Computed values

1. K2CdPuS4 (space group P2/m, No. 10): r²SCAN+rVV10 conventional cell volume 200.3 Å³, number of formula units Z 1